Compound; Space group; Case; Method; Result
AtCu; No. 87; -; r2SCAN+rVV10; mean electron mass 0.66 m_e
Ba3O7Ti2; No. 42; 300 K; r2SCAN; "median free path (heat carriers) 41 nm; median speed (heat carriers) 2.9 km/s; median lifetime (heat carriers) 12 ps"
AcAlO6W; No. 163; -; HSE06; "calculated least direct gap 4.49 eV; calculated band gap with spin-orbit coupling 4.36 eV; calculated least direct gap with spin-orbit coupling 4.36 eV"
Bi4MnS7; No. 12; -; r2SCAN; isochoric specific heat at 298 K 0.254 J/(g K)
Fe4Pt; No. 87; -; r2SCAN; field gradient Vzz (Fe) 2.41 ×10²¹ V/m²
Br2GeI2Rb2; No. 139; (1 0 0) slab, slab thickness = 13.6 Å; TM; surface ionization energy 5.0 eV
BiO3V; No. 62; (1 0 0) slab, slab thickness = 8.4 Å; r2SCAN; "mean distance to the nearest neighbour 2.022 Å; distance between the film's outermost nuclei 7.569 Å; shortest distance between two atoms 1.806 Å"
Ag4Al3InSr2; No. 115; -; r2SCAN; "reflectance (450 nm) 65 %; reflectance (550 nm) 74 %; reflectance (633 nm) 73 %; reflectance (650 nm) 74 %"
B2C2Sr; No. 140; -; r2SCAN; "electron Frohlich coupling 0.498; electron polaron binding 34 meV; electron polaron mass 0.94 m_e; hole Frohlich coupling 0.387; hole polaron binding 27 meV; hole polaron mass 0.57 m_e"
Li(100) [Im-3m]/Ca(100) [Fm-3m] interface; -; -; r2SCAN+rVV10; "work of separation 0.867 J/m²; shortest distance across 3.05 Å; contact potential 0.142 eV"
C6H4ClCu2N5; Cc; -; r2SCAN+rVV10; bulk modulus 39 GPa
K3La2S6Y; No. 12; -; r2SCAN+rVV10; "mean Bader charge (K) 0.81 e; mean Bader charge (La) 1.92 e; mean Bader charge (Y) 2.04 e; mean Bader charge (S) -1.38 e"
CoMnO4; C2/m; -; HSE06; "sizes of the largest moments within atomic spheres (Mn) 2.68 μB; sizes of the largest moments within atomic spheres (Co) 1.10 μB"
O5TiY2; No. 12; -; r2SCAN; net moment 0.0 μB/atom
pyrochlore Lu2O7V2; No. 227; -; r2SCAN+U; "mean Bader charge (Lu) 2.24 e; mean Bader charge (V) 2.26 e; mean Bader charge (O) -1.29 e"
LaMg7; P-6m2; -; r2SCAN; resistivity times mean free path along worst axis 21.7 ×10⁻¹⁶ Ω m²